{"formula": "ordered Hf0.25Zr0.25Ti0.5O2", "sg": "P-42m", "xc": "SevenNet-l3i5 (machine-learned potential)", "unit cell volume [Å³]": 129.7, "number of atoms in the cell": 12, "volume per atom [Å³]": 10.81}
{"formula": "Ge2PbSnTi4", "sg": "P2/m", "xc": "LDA", "unit cell volume [Å³]": 148.5, "number of atoms in the cell": 8}